1. C3H6AuIN2S [P21/c, monoclinic]: r²SCAN+rVV10 field gradient Vzz (S) 19.8 ×10²¹ V/m², field gradient's asymmetry (S) 0.44, quadrupole coupling size (S) 33.2 MHz, highest NQR line (S) 17.1 MHz, field gradient Vzz (I) 56.0 ×10²¹ V/m², field gradient's asymmetry (I) 0.05
2. CdBe4S3Te2 [Imm2], +2.25% shear strain between [001] and [100]: DFT (PBEsol) mean electron mass 0.56 electron masses
3. Zr4WCr [P4/mmm, tetragonal]: r2SCAN meta-GGA lowest optical phonon at the zone centre (negative if imaginary) 56.05 cm⁻¹
4. Ga2TeSe2 [I41md, tetragonal], at 300 K: r²SCAN+rVV10 median free path (heat carriers) 110 nm, median speed (heat carriers) 1.7 km/s, median lifetime (heat carriers) 61 ps
5. PdAu2Zn [P4/mmm, tetragonal]: r2SCAN meta-GGA unscreened plasma energy of free electrons 5.06 eV, least unscreened plasma energy over polarisations 3.95 eV, plasmonic quality −ε1/ε2 at 633 nm 0.50, sunlight absorbed by an opaque piece 35 %, daylight through a 10 nm film 24 %, width of hyperbolic range 0.08 eV
6. Cr3FeCo4 [P21/m, monoclinic]: DFT (PBEsol) energy of formation -0.02 eV per atom
7. Fe3Rh4Si [I4/mmm, tetragonal]: PBEsol+DMFT largest lasting moment of a d shell in the paramagnet 2.835 μB, largest instantaneous moment of a d shell 2.993 μB
8. Ca5Al2 [Ibam]: r2SCAN meta-GGA shear modulus 19.2 GPa, Young's modulus 47.2 GPa, Poisson ratio 0.23, density 1.89 g/cm³, hydrostatic bulk modulus 28.7 GPa, universal anisotropy index 0.14
9. Ba2HfS5 [P-1]: r2SCAN meta-GGA calculated band gap 0.00 eV
10. La4Bi2S9 [Pnma]: r²SCAN + SOC r2SCAN gap with the coupling 1.25 eV
11. SrAl2Se2S2 [Cccm]: r²SCAN + SOC valence spin splitting 0.00 meV, valence spin splitting coefficient α 0.00 eV Å, conduction spin splitting 0.00 meV, conduction spin splitting coefficient α 0.00 eV Å
12. PdF3 [R-3c]: TASK density of states within about 0.2 eV of the Fermi level 0.579 states/eV per atom
13. wurtzite gallium(III) nitride, B hopping between interstitial positions, q = +3: r2SCAN meta-GGA (remark: this method missed its lab check) migration barrier (within the (0 0 1) plane) 1.22 eV
14. Cu2CdF8 [I422, tetragonal]: r2SCAN meta-GGA energy above hull 85 meV/atom, cohesive energy 3.25 eV/atom, density 4.62 g/cm³
15. Ba2Al2O5 [P4/mmm], at 20 GPa: r2SCAN meta-GGA calculated smallest direct gap 1.450 eV
16. Fe8BeB15 [P1, triclinic], double counting: fixed, bands: pbesol, kelvin: 600: PBEsol+DMFT at 600 K with a fixed double counting magnetic ions' share of the states at the poorer edge of the gap by DMFT, taken as 0 if there is no gap or a wide band sets it 0.00 %